First-principles data

| Compound | Symmetry | System | Method | Remark | Result | expt. |
|---|---|---|---|---|---|---|
| trigonal AlO6SbSn | P-31c, trigonal | Ga substituting for Sn | r2SCAN with HSE06 band edges | further charges may be stable | transition level above valence band (0/-1) 1.35 eV; transition level below conduction band (0/-1) 2.21 eV | - |
| monoclinic As2MgO8Zn2 | P21/c, monoclinic | Li substituting for Zn | HSE06 hybrid DFT | further charges may be stable | transition level above valence band (0/-1) 0.84 eV; transition level below conduction band (0/-1) 4.05 eV | - |
| Sc2TeS2 | Immm | interstitial H | DD-RSH-CAM | - | transition level above valence band (+1/-1) 1.43 eV; transition level below conduction band (+1/-1) 0.33 eV | - |
| orthorhombic barium magnesium oxide (BaMgO2) | Cmcm, orthorhombic | O vacancy defect, Wyckoff position 4a (0, 0, 0) | DD-RSH-CAM | further charges may be stable | transition level above valence band (+2/+1) 3.41 eV; transition level below conduction band (+2/+1) 2.83 eV; transition level above valence band (+1/0) 4.47 eV; transition level below conduction band (+1/0) 1.77 eV | - |
| aragonite CCaO3 | - | Cl substituting for O, crystallographic site 4c, frac. coords. [0.1, 0.25, 0.58] | r2SCAN with HSE06 band edges | - | transition level above valence band (+1/-1) 3.29 eV; transition level below conduction band (+1/-1) 2.92 eV | - |
| CsDyS4 | P4/nbm | Cl on S's site | HSE06 hybrid DFT | further charges may be stable; 4f levels left out | transition level above valence band (+1/-1) 0.57 eV; transition level below conduction band (+1/-1) 1.43 eV | - |
| trigonal AgP2S6Sc | P-31c, trigonal | P vacancy defect | r2SCAN+rVV10 with HSE06 band edges | - | transition level above valence band (+1/0) 1.49 eV; transition level below conduction band (+1/0) 1.48 eV; transition level above valence band (0/-1) 1.49 eV; transition level below conduction band (0/-1) 1.47 eV | - |
| rhombohedral GaGeTe | R-3m, rhombohedral | F substituting for Te | HSE06 hybrid DFT | further charges may be stable | transition level above valence band (+1/-1) 0.23 eV; transition level below conduction band (+1/-1) 0.67 eV | - |
| rhombohedral lithium tantalum niobium oxide (Li4TaNb3O12) | R3, rhombohedral | Nb vacancy defect, Wyckoff position 3a (0, 0, 0.86) | HSE06 hybrid DFT | further charges may be stable | transition level above valence band (+3/+2) 0.76 eV; transition level below conduction band (+3/+2) 4.35 eV; transition level above valence band (+2/0) 1.48 eV; transition level below conduction band (+2/0) 3.64 eV; transition level above valence band (0/-5) 2.42 eV; transition level below conduction band (0/-5) 2.69 eV | - |
| orthorhombic indium oxide (In2O3) | Pbcn, orthorhombic | Sn substituting for In | HSE06 hybrid DFT | - | transition level above valence band (+1/0) 2.46 eV; transition level below conduction band (+1/0) 0.01 eV | - |
| monoclinic B4C | Cm, monoclinic | Al substituting for C, Wyckoff position 2a (0.82, 0, 0.7) | r2SCAN with HSE06 band edges | - | transition level above valence band (+1/0) 2.16 eV; transition level below conduction band (+1/0) 1.64 eV | - |
| chalcopyrite AgInSe2 | I-42d | Mg on In's site | HSE06 hybrid DFT | - | transition level above valence band (0/-1) 0.05 eV; transition level below conduction band (0/-1) 0.88 eV | - |
| monoclinic B4Ba2Se13 | P21/c, monoclinic | I substituting for Se, 4e (0.46, 0.23, 0.94) | r2SCAN with HSE06 band edges | - | transition level above valence band (+1/0) 0.77 eV; transition level below conduction band (+1/0) 1.48 eV; transition level above valence band (0/-1) 0.97 eV; transition level below conduction band (0/-1) 1.28 eV | - |
| monoclinic HfO2 | - | complex of Ca substituting for Hf and N substituting for O | r2SCAN meta-GGA | - | transition level above valence band (+3/+2) 0.17 eV; transition level above valence band (+2/+1) 0.83 eV; transition level above valence band (+1/0) 1.27 eV; transition level above valence band (0/-2) 1.60 eV; transition level above valence band (-2/-3) 1.78 eV | - |
| tetragonal SeTeZn2 | P-4m2, tetragonal | N substituting for Se | r2SCAN+rVV10 with HSE06 band edges | - | transition level above valence band (0/-1) 0.07 eV; transition level below conduction band (0/-1) 1.91 eV | - |
| AgMg2GaS4 | I-42m | Ga vacancy | r2SCAN with HSE06 band edges | further charges may be stable | transition level above valence band (+3/+2) 0.14 eV; transition level below conduction band (+3/+2) 3.13 eV; transition level above valence band (+2/+1) 0.53 eV; transition level below conduction band (+2/+1) 2.74 eV; transition level above valence band (+1/0) 0.78 eV; transition level below conduction band (+1/0) 2.49 eV | - |
| monoclinic C14H14Cl2N4Zn | P21, monoclinic | Cl vacancy defect, Wyckoff position 2a (0.08, 0.18, 0.37) | DD-RSH-CAM | - | transition level above valence band (+1/0) 4.39 eV; transition level below conduction band (+1/0) 2.61 eV; transition level above valence band (0/-1) 5.40 eV; transition level below conduction band (0/-1) 1.59 eV | - |
| monoclinic ZrO2 | P21/c | C on O's site next to Ca on Zr's site | PBE0 | the host may rearrange around C_O–Ca_Zr(+2); the host may rearrange around C_O–Ca_Zr(+1) | transition level above valence band (+2/+1) 3.52 eV | - |
| 21R-CSi | R3m, rhombohedral | Al substituting for Si, Wyckoff position 3a (0, 0, 0.24) | HSE06 hybrid DFT | further charges may be stable | transition level above valence band (0/-1) 0.39 eV; transition level below conduction band (0/-1) 2.34 eV | CSi (6H, P63mc): defect level above the valence band 0.23 eV (for Al, acceptor); CSi (phase not stated): defect level above the valence band 191 meV, or 0.191 eV (for Al, acceptor) |
| magnesium oxide (MgO) | - | complex of F substituting for O and an O vacancy defect | HSE06 hybrid DFT | - | transition level above valence band (+3/+2) 2.16 eV; transition level below conduction band (+3/+2) 4.38 eV; transition level above valence band (+2/+1) 3.30 eV; transition level below conduction band (+2/+1) 3.24 eV | - |
| orthorhombic barium yttrium copper selenide (BaYCuSe3) | Cmcm, orthorhombic | Mg substituting for Cu | r2SCAN+rVV10 with HSE06 band edges | further charges may be stable | transition level above valence band (+1/0) 1.74 eV; transition level below conduction band (+1/0) 0.04 eV | - |
| tetragonal AsCuGa2S2 | I-4m2, tetragonal | F substituting for S | r2SCAN with HSE06 band edges | further charges may be stable | transition level above valence band (+1/-1) 0.91 eV; transition level below conduction band (+1/-1) 0.25 eV | - |
| orthorhombic mercury beryllium selenide (HgBeSe2) | Pna21, orthorhombic | Be vacancy defect | HSE06 hybrid DFT | further charges may be stable | transition level above valence band (+2/0) 0.49 eV; transition level below conduction band (+2/0) 1.42 eV; transition level above valence band (0/-2) 0.73 eV; transition level below conduction band (0/-2) 1.19 eV | - |
| a-O-Sc (40 at.% Sc, balance O) | - | Ti substituting for Sc, mean across sites | r2SCAN meta-GGA | the same calculation in HSE06 failed its lab check; a learned potential made the glass | transition level above valence band (+1/0) 3.16 eV; transition level above valence band (0/-1) 4.01 eV | - |